r²SCAN+rVV10 run on Y7OsBr12 (R-3) finished: DOS at EF = 0.20 per eV per atom
r2SCAN run on LaAgC (C2/m, #12) finished: DOS at EF = 0.44 per eV per atom
r2SCAN run on UVP (Pnma, #62) finished: DOS at EF = 0.86 per eV per atom
r2SCAN run on La4ZnGa3 (I4/mmm, #139) finished: DOS at EF = 0.87 per eV per atom
r2SCAN run on NaPtO3 (R-3, #148) finished: DOS at EF = 0.076 per eV per atom
r2SCAN run on Y3Cu2Zn9 (Immm, #71) finished: DOS at EF = 0.49 per eV per atom
r2SCAN run on La4ZnAl (C2/m) finished: DOS at EF = 0.75 per eV per atom
r2SCAN run on Ba2Rh4InSb3 (P-4m2) finished: DOS at EF = 0.65 per eV per atom
r²SCAN+rVV10 run on Au2InTe4 (I41/amd, #141) finished: DOS at EF = 0.34 per eV per atom
r2SCAN run on KCoVS3 (P21/m, #11) finished: DOS at EF = 0.12 per eV per atom
r²SCAN+rVV10 run on CuAuTe2 (I-42d, #122) finished: DOS at EF = 0.67 per eV per atom
r2SCAN run on Ti2Co3 (I4/mmm, #139) finished: DOS at EF = 0.59 per eV per atom